DFT results

Q: What does r2SCAN+U give for FrPu<sub>2</sub>F<sub>8</sub> (C2/m)?
A: The magnitude of the Pu spin magnetic moment with spin-orbit coupling is 3.86 μ_B and the total spin moment M<sub>spin</sub> with spin–orbit coupling (SOC) is 8.68 μB per formula unit.

Task: estimate the r2SCAN meta-GGA result for AgSbF7 (Pnma).
Answer: magnitude of the Ag spin magnetic moment with spin-orbit coupling 0.44 μ_B

Task: estimate the r2SCAN meta-GGA result for Zr<sub>3</sub>Co<sub>2</sub>Au<sub>3</sub> (P-62m).
Answer: magnitude of the Co spin magnetic moment with spin-orbit coupling 0.88 μ_B

Task: estimate the r2SCAN meta-GGA result for La<sub>2</sub>CoPtC (P4/mmm).
Answer: magnitude of the Co spin magnetic moment with spin-orbit coupling 1.15 μ_B

Task: estimate the r2SCAN meta-GGA result for Cs<sub>3</sub>Rb<sub>2</sub>OsO<sub>6</sub> (C2/m).
Answer: magnitude of the Os spin magnetic moment with spin-orbit coupling 0.38 μ_B and total spin moment M<sub>spin</sub> with spin–orbit coupling (SOC) 0.93 μB per formula unit

Task: estimate the r2SCAN+rVV10 result for Na<sub>2</sub>PuSbTe<sub>4</sub> (P2/m).
Answer: magnitude of the Pu spin magnetic moment with spin-orbit coupling 4.77 μ_B

Task: estimate the r2SCAN meta-GGA result for Rh<sub>5</sub>Pt<sub>6</sub>In (Cmmm).
Answer: magnitude of the Pt spin magnetic moment with spin-orbit coupling 0.21 μ_B and total spin moment M<sub>spin</sub> with spin–orbit coupling (SOC) 3.62 μB per formula unit

Task: estimate the r2SCAN+U result for CrWMoO<sub>6</sub> (P-31c).
Answer: magnitude of the Cr spin magnetic moment with spin-orbit coupling 2.44 μ_B, magnitude of the Mo spin magnetic moment with spin-orbit coupling 1.79 μ_B and total spin moment M<sub>spin</sub> with spin–orbit coupling (SOC) 5.99 μB per formula unit

Task: estimate the r2SCAN meta-GGA result for LiPaNS (R-3m).
Answer: magnitude of the Pa spin magnetic moment with spin-orbit coupling 0.41 μ_B

Task: estimate the r2SCAN+U result for cubic perovskite PbMnO<sub>3</sub>.
Answer: magnitude of the Mn spin magnetic moment with spin-orbit coupling 2.87 μ_B and total spin moment M<sub>spin</sub> with spin–orbit coupling (SOC) 3.03 μB per formula unit

Task: estimate the r2SCAN+rVV10 result for Rb2Sc2PaSe6 (C2/m).
Answer: magnitude of the Pa spin magnetic moment with spin-orbit coupling 0.86 μ_B and total spin moment M<sub>spin</sub> with spin–orbit coupling (SOC) 0.93 μB per formula unit

Task: estimate the r2SCAN meta-GGA result for GdMgAu (P-62m).
Answer: magnitude of the Gd spin magnetic moment with spin-orbit coupling 7.15 μ_B

Q: What does r2SCAN+U give for La3NpO4Cl4 (P4mm)?
A: The magnitude of the Np spin magnetic moment with spin-orbit coupling is 3.29 μ_B and the total spin moment M<sub>spin</sub> with spin–orbit coupling (SOC) is 3.88 μB per formula unit.

Q: What does r2SCAN meta-GGA give for Co2Ni3Ir (Cmmm)?
A: The magnitude of the Co spin magnetic moment with spin-orbit coupling is 2.09 μ_B, the magnitude of the Ni spin magnetic moment with spin-orbit coupling is 0.84 μ_B, the magnitude of the Ir spin magnetic moment with spin-orbit coupling is 0.83 μ_B and the total spin moment M<sub>spin</sub> with spin–orbit coupling (SOC) is 7.10 μB per formula unit.

Q: What does r2SCAN meta-GGA give for Zr5TaFe4 (P4/mmm)?
A: The magnitude of the Fe spin magnetic moment with spin-orbit coupling is 1.57 μ_B.

Task: estimate the r2SCAN+U result for CrRhSbO6 (P42nm).
Answer: magnitude of the Cr spin magnetic moment with spin-orbit coupling 2.30 μ_B, magnitude of the Rh spin magnetic moment with spin-orbit coupling 0.39 μ_B and total spin moment M<sub>spin</sub> with spin–orbit coupling (SOC) 2.00 μB per formula unit

Q: What does r2SCAN meta-GGA give for Fe<sub>2</sub>PtGa (P4/mmm)?
A: The magnitude of the Fe spin magnetic moment with spin-orbit coupling is 2.93 μ_B and the total spin moment M<sub>spin</sub> with spin–orbit coupling (SOC) is 5.63 μB per formula unit.

Q: What does r2SCAN meta-GGA give for YbTe3O8 (P-1)?
A: The magnitude of the Yb spin magnetic moment with spin-orbit coupling is 0.46 μ_B.

Task: estimate the r2SCAN meta-GGA result for Ta<sub>2</sub>CoAl<sub>3</sub> (P6<sub>3</sub>/mmc).
Answer: magnitude of the Co spin magnetic moment with spin-orbit coupling 1.03 μ_B

Q: What does r2SCAN meta-GGA give for Zr<sub>3</sub>CoAl<sub>3</sub>Sn<sub>2</sub> (P-62m)?
A: The magnitude of the Co spin magnetic moment with spin-orbit coupling is 1.07 μ_B and the total spin moment M<sub>spin</sub> with spin–orbit coupling (SOC) is 1.47 μB per formula unit.

Task: estimate the r2SCAN meta-GGA result for C14 YbOs<sub>2</sub>.
Answer: magnitude of the Yb spin magnetic moment with spin-orbit coupling 0.07 μ_B

Task: estimate the r2SCAN+rVV10 result for Rb<sub>3</sub>AcPu<sub>2</sub>Te<sub>6</sub> (C2/m).
Answer: magnitude of the Pu spin magnetic moment with spin-orbit coupling 4.81 μ_B and total spin moment M<sub>spin</sub> with spin–orbit coupling (SOC) 9.74 μB per formula unit

Task: estimate the r2SCAN+rVV10 result for Cs<sub>2</sub>AcUS<sub>4</sub> (P2/m).
Answer: magnitude of the U spin magnetic moment with spin-orbit coupling 2.44 μ_B and total spin moment M<sub>spin</sub> with spin–orbit coupling (SOC) 2.89 μB per formula unit

Task: estimate the r2SCAN+rVV10 result for K2Cr2USe6 (C2/m, monoclinic).
Answer: magnitude of the Cr spin magnetic moment with spin-orbit coupling 2.99 μ_B, magnitude of the U spin magnetic moment with spin-orbit coupling 1.84 μ_B and total spin moment M<sub>spin</sub> with spin–orbit coupling (SOC) 7.89 μB per formula unit